DFT results

We ran r2SCAN+rVV10 on a Ta2WSi6(103) slab (I4/mmm) and found that its work function is 5.05 eV.
We ran r²SCAN on CaMgAg2 (P4/mmm) and found that its reflectance (450 nm) is 77 %, its reflectance (550 nm) is 79 %, its reflectance (633 nm) is 78 % and its reflectance (650 nm) is 77 %.